Computed values

Crystal, Space group, Functional, Result
monoclinic InBiTeS₂, "Pm, no. 6", DFT-LDA, unit cell volume (10 atoms) 257.8 Å³; volume per atom 25.78 Å³
trigonal SnInAuAg₃, "P3m1, no. 156", r2SCAN meta-GGA, unit cell volume (6 atoms) 117.4 Å³; volume per atom 19.57 Å³
orthorhombic Ga₃Zn₅Th₈Si₁₀, "Amm2, no. 38", r2SCAN meta-GGA, unit cell volume 1067 Å³; number of formula units Z 2; volume per atom 20.51 Å³
ZrCu, Pm-3m, DFT (PBE), unit cell volume 34.88 Å³; number of formula units Z 1
monoclinic TiMgCsI₆, "C2, no. 5", r2SCAN+U+rVV10, unit cell volume (18 atoms) 810.2 Å³
tetragonal yttrium oxytelluride, "I4/mmm, no. 139", DFT (PBEsol), unit cell volume (Z = 2) 186.1 Å³
monoclinic ordered In₂S₂.₅Te₀.₅, "C2/m, no. 12", r2SCAN meta-GGA, unit cell volume 493.8 Å³; number of atoms in the cell 20
tetragonal GaIn₃As₄, "P4̄m2, no. 115", AM05, unit cell volume 215.9 Å³; number of formula units Z 1
tetragonal Cu₂RhZr, "I4/mmm, no. 139", r2SCAN meta-GGA, unit cell volume 115.5 Å³; number of atoms in the cell 8; volume per atom 14.44 Å³
Ti2W3, R-3m, MACE-MPA-0 (machine-learned potential), "unit cell volume (hexagonal axes, Z = 3) 242.4 Å³"
RbCu3O2, P-3m1, r2SCAN meta-GGA, unit cell volume (6 atoms) 116.8 Å³
cubic GaTaCo₂, "Fm3̄m, no. 225", r2SCAN meta-GGA, unit cell volume (16 atoms) 206.6 Å³
cubic titanium arsenide, "Fm3̄m, no. 225", DFT (PBEsol), unit cell volume (Z = 4) 134.7 Å³; volume per atom 16.83 Å³
hexagonal SnMn₃, "P6₃/mmc, no. 194", PET-OMat-S (machine-learned potential), unit cell volume (Z = 2) 104.8 Å³; volume per atom 13.09 Å³
monoclinic bismuth iodate sulfate, "P2₁/c, no. 14", r2SCAN+rVV10, unit cell volume 555.2 Å³; number of formula units Z 4
Ga2InNSb2, Cm, vdW-DF-C09, unit cell volume 286.4 Å³; number of formula units Z 2; volume per atom 23.86 Å³